Computed values

Q: What does HSE06 give for Ba2MgSn3 (space group Cm)?
A: The calculated band gap in the presence of spin-orbit coupling is 0.00 eV.

Task: estimate the r2SCAN with HSE06 band edges result for a C-on-O substitution in X1-lanthanum oxyorthosilicate (site 4e at 0.29 0.07 0.37).
Answer: emission FWHM at 300 K for electron capture in charge state +3 0.74 eV

Q: What does HSE06 give for the Ga-B pair (Ga_{Si}–B_{Si}) in α-quartz silica (space group P3221)?
A: The total magnetization for charge state q = -1 is 1 Bohr magnetons and the total magnetization for charge state q = -2 is 0 Bohr magnetons.

Task: estimate the r²SCAN result for the (114) surface of Fe5Ga2Si (space group I4/mmm).
Answer: workfunction 4.65 eV

Task: estimate the r²SCAN result for MnCo8 (space group I4/mmm).
Answer: net magnetization 2.09 T and spin polarisation P(EF) -52 %

Task: estimate the r2SCAN+rVV10 result for Cs3RbZn2Cl8 (space group P-3m1).
Answer: in-plane (ab) electron effective mass 0.43 m₀ and electron effective mass me* along the c direction 0.42 m₀

Task: estimate the r²SCAN result for AlB2-type chromium diboride.
Answer: net magnetization 0.00 μB/atom

Q: What does r2SCAN+rVV10 give for P4/mmm FePd(100) on P-6m2 WC(10-10), fit 2?
A: The smallest cross-interface atomic separation is 1.85 Å.